First-principles data

DD-RSH-CAM gives a Sb monovacancy in Ba2NdSbO6 [No. 148] (remark: further charges may be stable; 4f levels left out) a transition level above valence band (+3/+1) of 2.75 eV, a transition level below conduction band (+3/+1) of 4.39 eV, a transition level above valence band (+1/-1) of 2.92 eV and a transition level below conduction band (+1/-1) of 4.22 eV.
r2SCAN gives Ag7Te2S2 [C2/m] a volume of 23.1 Å³/atom.